Calculated properties

At the rVV10 level, NiPdSe6Tc (space group P312, no. 149) shows a conventional cell volume of 187.8 Å³ and a number of formula units Z of 1.
At the revPBE+D3 level, claudetite (As2O3) (space group P2_1/c, no. 14) shows a conventional cell volume (20 atoms) of 308.0 Å³ and a volume per atom of 15.40 Å³.
According to PBE, Al2Ni3Tm (space group P6/mmm, no. 191) has a conventional cell volume of 265.5 Å³ and a number of formula units Z of 3.
According to MACE-MPA-0 (machine-learned potential), As7Ga3In4 (space group R3m, no. 160) has a conventional cell volume (hexagonal axes) of 1143 Å³ and a number of formula units Z of 3.
According to r2SCAN, CaO6Sr2W (space group I4/m, no. 87) has a conventional cell volume of 276.6 Å³, a number of atoms in the cell of 20 and a volume per atom of 13.83 Å³.
According to PBEsol, F6MgPd (space group R-3, no. 148) has a conventional cell volume (hexagonal axes, 24 atoms) of 294.0 Å³ and a volume per atom of 12.25 Å³.
At the r2SCAN level, H6Li2NaSr (space group Fm-3m, no. 225) shows a conventional cell volume of 414.4 Å³ and a number of atoms in the cell of 40.
According to r2SCAN, N4Ru3W (space group Cmm2, no. 35) has a conventional cell volume (Z = 2) of 183.8 Å³ and a volume per atom of 11.49 Å³.